Computed values

hybrid DFT (HSE06) gives TaYN₂ (P3m1, No. 156) (P3m1 ordering, 38% unlike pairs) an electronic DOS in a window of about ±0.4 eV centered on the Fermi energy of 0.113 states/eV per atom.
DFT (r2SCAN) predicts that Al₆Cu₂CoRu (P3m1, No. 156) has an electronic DOS in a window of about ±0.4 eV centered on the Fermi energy of 0.375 states/eV per atom.
r2SCAN+rVV10 predicts that C₁₂H₂₄AgI₃S₆ (C2/m, No. 12) has a shear elastic modulus of 6.8 GPa, an elastic modulus of 17.1 GPa, a Poisson ratio (ν) of 0.26, a mass per unit volume of 2.55 g cm⁻³, a bulk modulus B of 11.9 GPa and an AU of 0.81.
r2SCAN+rVV10 gives PuLiNaBr₆ (P3̄1c, No. 163) an electron band mass of 14.00 m₀.
DFT (r2SCAN) gives Ni₂Co (Cmcm, No. 63) a shear elastic modulus of 97 GPa and an elastic modulus of 253 GPa.
DFT (r2SCAN) predicts that ZnPt₂Sc (Pmmn, No. 59) has an Im ε_inter at ħω = 0.5 eV of 33, an Im ε_inter at ħω = 0.75 eV of 31, an Im ε_inter at ħω = 1 eV of 28, an Im ε_inter at ħω = 1.25 eV of 23, an Im ε_inter at ħω = 1.5 eV of 26 and an Im ε_inter at ħω = 2 eV of 17.
r2SCAN+U predicts that alpha-quartz-type FePO4 (P3121) has an electron effective mass mn* (density of states) of 17 m₀, an effective DOS Nc (T = 300 K) of 1.7e+21 cm^-3, an energy distance to the next-lowest conduction band with the same spin orientation of 0.00 eV, a hole effective mass mh* of 5.3 m₀, a hole DOS mass mdh of 6.8 m₀ and an effective valence band density of states (300 K) of 4.5e+20 cm^-3.
HSE06 + spin-orbit coupling gives conduction-band electrons in bismuth oxide (Bi₂O₃) (P2₁/c, No. 14) a thermoelectric power at 900 K and a carrier density of 1e+18 cm⁻³ of -735 μV/K, a thermoelectric power at 900 K and a carrier density of 1e+19 cm⁻³ of -536 μV/K, a thermoelectric power at 900 K and a carrier density of 1e+20 cm⁻³ of -338 μV/K and a thermoelectric power at 900 K and a carrier density of 1e+21 cm⁻³ of -142 μV/K.
r2SCAN+rVV10, for the best-conducting or the mean polarisation predicts that Y15Bi4Mg5AsSe15 (R-3m) (remark: above a zero of ε1 at 1.80 eV that is too damped to count) has a lowest plasmon resonance energy (max-conductivity or avg. polarization) of 15.86 eV.
r2SCAN+U predicts that pyroxmangite (manganese metasilicate) (P1̄, No. 2) has an energy gain ΔE of the lowest spin order identified, collinear or noncollinear, vs. the candidate's own order of 0.0 meV per magnetic atom, an energy lowering due to spin noncollinearity with the structure frozen of 0.0 meV per magnetic atom, an energy gain of noncollinear order over the lowest collinear state of 0.0 meV per magnetic atom, a stabilisation energy of non-coplanar magnetic order with respect to the lowest-energy planar or collinear order of 0.0 meV per magnetic atom, a stabilization energy of the lowest collinear or noncollinear state relative to the ferromagnet of 7 meV per magnetic atom and a net magnetization μ₀M with unconstrained spin directions of 0.00 T.
DFT (r2SCAN) predicts that Nb2PdS5 (C2/m) has a formation energy from the elements of -1.03 eV atom⁻¹.
hybrid DFT (HSE06) predicts that a (101̄0) slab of SnTi₆Sb₂ (P6̄2m, No. 189) (t_film = 6.2 Å) has a calculated energy band gap of 0.00 eV.
DFT (r2SCAN) gives In₄PdNi (I4/mcm, No. 140) a real permittivity ε′ at 633 nm of -5.2 and an imaginary permittivity ε″ at 633 nm of 14.
DFT (r2SCAN) predicts that Cu₄Mg₂SiGeS₆Se₂ (Cm, No. 8) (under 20 GPa) has an electron band mass of 0.43 m₀.
vdW-DF-cx gives In₂MgCu₂S₅ (Cm, No. 8) a V/N of 21.4 Å³/atom.
DFT (r2SCAN) gives Al₂CuSrSi (I4mm, No. 107) (remark: metallic, and in good metals electrons carry most of the heat) a Pugh's ductility index (B/G) of 1.32, a longitudinal sound velocity of 6.19 km/s, a transverse speed of sound of 3.80 km/s, an average acoustic velocity of 4.19 km/s, a TD of 468 K and a lower limit of lattice thermal conductivity of 1.1 W/(m K).
r2SCAN shifted to the HSE06 gap predicts that Np₄Sc₄O₁₁ (Pm, No. 6) has a static refractive index n(0) of 2.64, a high-frequency relative permittivity of 6.95, a refractive index n (λ = 589 nm) of 2.72, a double refraction at long wavelengths of 0.237, a birefringence at a wavelength of 589 nm of 0.410 and a direct optical absorption onset E_onset at 1 μm⁻¹ of 1.21 eV.
r2SCAN+rVV10 with HSE06 band edges predicts that CdTe(110) on ScAuSn(110) has a valence-band edge of CdTe above that of ScAuSn of -1.47 eV and a conduction-band edge of CdTe above that of ScAuSn of -0.332 eV.
r2SCAN+rVV10 gives C16H12BrFO2S (P-1) a distance between the nearest carbon and hydrogen atoms of 1.08 Å, a distance between the nearest carbon and fluorine atoms of 1.35 Å, a dNN(C–C) of 1.36 Å, a distance between the nearest carbon and oxygen atoms of 1.37 Å, a distance between the nearest oxygen and sulfur atoms of 1.50 Å and a distance between the nearest carbon and bromine atoms of 1.91 Å.
DFT (r2SCAN) gives AgCuBa₆ (P3̄1c, No. 163) a cohesive energy of the solid of 2.40 eV atom⁻¹ and a mass per unit volume of 3.83 g cm⁻³.
DFT (PBEsol) gives Mo incorporated on the vanadium sublattice (site 2 of 3) in IrV₇ (I4/mmm, No. 139) (1/28 substitution) an energy of substitution of -0.10 eV.
r2SCAN + spin-orbit coupling gives Co₂FeScSb₂ (Pmn2₁, No. 31) a total spin magnetisation (μ₀M_spin) of 0.34 T.
r2SCAN+rVV10 gives BiBa₆P₃ (P2₁/m, No. 11) a C11 of 42.5 GPa, a C12 of 18.5 GPa, a C13 of 20.1 GPa, a C22 of 50.1 GPa, a C23 of 23.2 GPa and a C33 of 48.6 GPa.
r2SCAN+rVV10 shifted to the HSE06 gap predicts that ZrGeTe₃Se (Cmc2₁, No. 36) has a refractive index na at 589 nm of 4.02, a refractive index along the b axis at 589 nm of 3.79 and a real part of the refractive index for E ∥ c at 589 nm of 4.16.
DFT (r2SCAN) gives CaRh3GaGe (P-6m2) a Ga-site Vzz of -8.44 ×10²¹ V/m², an EFG asymmetry (Ga) of 0.00, a Ga quadrupolar coupling constant CQ (absolute value) of 34.9 MHz, a highest Ga NQR frequency of 17.4 MHz, a Ge-site Vzz of -8.95 ×10²¹ V/m² and an EFG asymmetry (Ge) of 0.00.
DFT (r2SCAN) gives Rh incorporated on the Ir sublattice in IrLa₃O₇ (Cmcm, No. 63) (1/4 substitution) a lattice constant a of 11.24 Å, a lattice constant b of 7.442 Å, a lattice constant c of 7.622 Å, an average bond length at the dopant site (6 nearest neighbors) of 2.024 Å and a relative change in volume per atom of -0.129 %.
r2SCAN+U gives MnPO₄F (P1̄, No. 2) (300 K) a phonon frequency below which 50% of the heat is carried of 89 cm⁻¹ and a phonon frequency below which 90% of the heat is carried of 251 cm⁻¹.
DFT (r2SCAN) gives Y₃Te₂Se (P3̄m1, No. 164) an electronic DOS in a window of about ±0.2 eV centered on the Fermi energy of 0.626 states/eV per atom.
DFT (r2SCAN) predicts that URbBS₄ (P2₁/m, No. 11) has an electron effective mass mn* (density of states) of 3.4 m₀, an effective DOS Nc (T = 300 K) of 1.6e+20 cm^-3, an energy distance to the next-lowest conduction band with the same spin orientation of 0.10 eV, a ΔE from CBM to opposite-spin CBM of 0.86 eV, a hole effective mass mh* of 9.8 m₀ and a hole DOS mass mdh of 10 m₀.
HSE06+D3 predicts that Ho₂PoS₂ (Immm, No. 71) has a V/N of 29.0 Å³/atom.
DFT (r2SCAN) gives ZnCuPd₂ (Fm3̄m, No. 225) a plasma frequency of 5.85 eV, an rms electron group velocity at EF of 10.6 ×10⁵ m/s and a ρ0λ product of 15.3 ×10⁻¹⁶ Ω m².
PET-OMAD-S (machine-learned potential) gives Ge₅SSe₃Te (R3m, No. 160) a G_Hill of 24.88 GPa, a Young's modulus E in the Hill approximation of 62.86 GPa, a c11 of 97.67 GPa, a c12 of 29.68 GPa, a c13 of 32.73 GPa and a c33 of 43.65 GPa.